{"compound": "Cu2Gd", "space_group": "Imma, no. 74", "system": "(001)-plane biaxial strain: +3%, cell clamped out of plane", "method": "GGA-PBEsol", "average nearest-neighbor distance [Å]": 2.668, "shortest Cu nearest-neighbour distance [Å]": 2.509, "longest Cu bond length in the first coordination shell [Å]": 3.183}
{"compound": "Ni2TiSi3", "space_group": "R3m, no. 160", "system": "in the VNi2Si3 lattice", "method": "r2SCAN meta-GGA", "average nearest-neighbor distance [Å]": 2.316, "average Ti-site bond length (10 nearest neighbors) [Å]": 2.581}